With PBEsol, we obtain for YScPdAg (Amm2) a unit-cell volume (Z = 2) of 166.5 Å³.